First-principles data

r²SCAN+rVV10 gives CaGd2Te4 [P2/m] a G of 24 GPa and a modulus of elasticity of 58 GPa.
r²SCAN gives BiRuO4 [C2/c] a G of 63.4 GPa, a modulus of elasticity of 158 GPa, a ν of 0.25, a mass per unit volume of 8.35 g cm⁻³, a K of 90.5 GPa and a Ranganathan–Ostoja-Starzewski anisotropy index of 2.4.
r²SCAN gives tetragonal Sc3CoCu2 [P4/mmm, no. 123] a G of 50.6 GPa, a modulus of elasticity of 129 GPa, a ν of 0.28, a mass per unit volume of 5.38 g cm⁻³, a K of 96.6 GPa and a Ranganathan–Ostoja-Starzewski anisotropy index of 0.01.
r²SCAN gives double perovskite Sr2DySbO6 a G of 79.0 GPa, a modulus of elasticity of 201 GPa, a ν of 0.27, a mass per unit volume of 6.56 g cm⁻³, a K of 147 GPa and a Ranganathan–Ostoja-Starzewski anisotropy index of 0.14. As measured, Sr2DySbO6 (tetragonal) has a density of 6.64 g/cm³.
r²SCAN gives VFeRuSi [F-43m] a G of 88 GPa and a modulus of elasticity of 234 GPa.
r²SCAN gives tetragonal Y5Ru4Pd [P4/mmm, no. 123] a G of 47.6 GPa, a modulus of elasticity of 125 GPa, a ν of 0.32, a mass per unit volume of 7.99 g cm⁻³, a K of 114 GPa and a Ranganathan–Ostoja-Starzewski anisotropy index of 0.39.